According to r²SCAN+rVV10, Imm2 Cu2SnTe3(101) on P63/mmc Ho(0001) has a W_sep of 2.49 J/m2, a minimum interfacial distance of 2.66 Å and a work function difference (film minus the substrate) of 1.09 eV. At the r2SCAN meta-GGA level, Zr4O (space group R-3) shows an ε_1 at 633 nm of 0.96 and an imaginary relative permittivity (2nk) at 633 nm of 24. According to r²SCAN+D4, Si2As2Te5 (space group P-3m1) has a bulk modulus of 37 GPa. At the r2SCAN meta-GGA level, K4CuNp3O12 (space group I4/mmm) shows a separation of the two highest valence bands in the VBM spin channel of 0.18 eV and an energy spacing ΔE between the α- and β-spin valence-band tops of 0.17 eV. According to r²SCAN+rVV10, C7H14Cl2N6OS2 (space group P-1) has a volume per atom of 10 Å³ per atom. According to r2SCAN meta-GGA, Sr3GeO5 (space group P4/ncc) has a G of 42.5 GPa, a Young's modulus of 101 GPa, a Poisson's ratio σ of 0.19, a theoretical density of 4.96 g/cm3, a bulk modulus of 47.1 GPa and an elastic anisotropy index Aᵁ of 1.1. According to r²SCAN+rVV10, Th2TeSe3 (space group Pmn21) has a bulk modulus of 88 GPa. At the r2SCAN meta-GGA level, Cu2ZnSiSe2S2 (space group C2) shows a theoretical density of 4.73 g/cm3, a decomposition energy (negative if stable) of 10 meV per atom and a cohesive energy (E_coh) of 3.69 eV per atom. At the r2SCAN meta-GGA level, a (001)-oriented ZrGeO4 surface (space group I41/a) shows a surface energy γ of 1.1 J/m2. At the r2SCAN meta-GGA level, Sc2Mg2Ag3Zn (space group P-4m2) shows an orbital-resolved DOS at E_F for Sc 3d (eV⁻¹ per Sc atom) of 1.44, an orbital-resolved DOS at E_F for Ag 4d (eV⁻¹ per Ag atom) of 0.058 and an orbital-resolved DOS at E_F for Zn 3d (eV⁻¹ per Zn atom) of 0.011. According to r2SCAN meta-GGA, BaMgAgAl2 (space group Imm2) has a magnetization of 0.028 T and a spin polarization P at the Fermi energy of -4 %. At the r2SCAN meta-GGA level, Ba2Ir3CuSn4 (space group P-4m2) shows an interband contribution to ε_2 at 0.5 eV of 73, an interband contribution to ε_2 at 0.75 eV of 51, an interband contribution to ε_2 at 1 eV of 30, an interband contribution to ε_2 at 1.25 eV of 22, an interband contribution to ε_2 at 1.5 eV of 18 and an interband contribution to ε_2 at 2 eV of 15. According to r2SCAN meta-GGA, LaOsO5 (space group C2/c) has a c-axis hole effective mass of 0.64 m0 and a hole mass along the b-axis of 1.9 m0. According to r²SCAN+rVV10, against HSE06's band edges, the Fe_W defect in 2H-WS2 (space group P63/mmc) has a donor level below the CBM of 1.37 eV, an E_A − E_V of 0.56 eV and an ionisation energy of the defect's deepest level with respect to the closer band edge of 0.56 eV. According to r2SCAN meta-GGA, CoPdHf3Si4 (space group Cm) has an enthalpy of formation of -0.7 eV per atom. According to r²SCAN with HSE06 band edges, Zr on Ba's site in BaZrO3 (space group I4/mcm) (remark: further charges may be stable) has a N_unpaired (q = +2) of 0.00 and a N_unpaired (q = +1) of 1. According to r2SCAN meta-GGA, the (111) surface of CsCl-type RhIn (space group Pm-3m) (ending in half a plane of Rh over In) has a mean of the two principal surface stresses (tension positive) of 2.5 N/m. According to GW (G0W0@r²SCAN), CsAs4F13 (space group I-4) has a calculated band gap of 9.2 eV. At the r2SCAN meta-GGA level, Zr2Ag (space group C2/m) shows a small-sphere absorption in water over the 400–700 nm range of 14 μm²/μm³ and a small-sphere absorption in water over the 700–1350 nm range of 4.5 μm²/μm³. At the r²SCAN+rVV10 level, Cu2(OH)3Cl (space group P21/m) shows a total magnetic moment per atom of 0.0 μB/atom. According to r2SCAN meta-GGA, TbNb6Sn6 (space group P6/mmm) has a G of 81.6 GPa, a Young's modulus of 201 GPa, a Poisson's ratio σ of 0.23, a theoretical density of 8.53 g/cm3, a bulk modulus of 125 GPa and an elastic anisotropy index Aᵁ of 0.03. At the r2SCAN meta-GGA level, a V_O-V_O pair in rhombohedral LaAlO3 (space group R-3c) shows a binding energy of the complex (energy cost of separating the pair) for (V_O-V_O)[+4] from V_O[+2] + V_O[+2] of -0.29 eV, a binding energy of the complex (energy cost of separating the pair) for (V_O-V_O)[+2] from V_O[+1] + V_O[+1] of -0.04 eV, a binding energy of the complex (energy cost of separating the pair) for (V_O-V_O)[+1] from V_O[0] + V_O[+1] of 0.30 eV and a binding energy of the complex (energy cost of separating the pair) for (V_O-V_O)[0] from V_O[0] + V_O[0] of 0.28 eV. According to r2SCAN meta-GGA, CaGaTaO5 (space group C2/c) has a highest longitudinal-optic (LO) polar mode frequency of 824 cm^-1. At the r²SCAN shifted to the HSE06 gap level, tetragonal YOCl shows a refractive index for 589 nm light polarised normal to the c axis of 2.01 and a refractive index along the c axis at 589 nm of 1.97. At the PET-OMat-S (machine-learned potential) level, the Au_Sc defect in wolframite-type ScTaO4 (1 out of 4) shows a substitution energy of 10.5 eV. According to r2SCAN meta-GGA, Y7Mg2H10 (space group I4/mmm) has a bulk modulus of 62 GPa. At the r²SCAN+U level, CuNi4O5 (space group C2/m) shows a volume per atom of 9 Å³ per atom. At the r²SCAN+rVV10 level, Rb2HgBr (space group Cmcm) shows an ε_1 at 633 nm of 2.0 and an imaginary relative permittivity (2nk) at 633 nm of 2.8. According to r²SCAN+rVV10, InSb-IV (space group Cmcm) has a R at λ = 450 nm of 73 %, a R at λ = 550 nm of 72 %, a R at λ = 633 nm of 70 % and a R at λ = 650 nm of 69 %. According to r²SCAN+rVV10, AgTe2Se4 (space group P-1) has a centre of gravity of the occupied Se 4p states with respect to the Fermi energy of -3.07 eV. At the r2SCAN meta-GGA level, Sc3Co2Zn9 (space group Immm) shows a mean Bader effective charge Q_B of Sc of 1.55 e, a mean Bader effective charge Q_B of Co of -0.47 e and a mean Bader effective charge Q_B of Zn of -0.41 e. According to r²SCAN+rVV10, La4SnAs2S (space group P2/m) has an orbital-resolved DOS at E_F for S 3p (eV⁻¹ per S atom) of 0.012.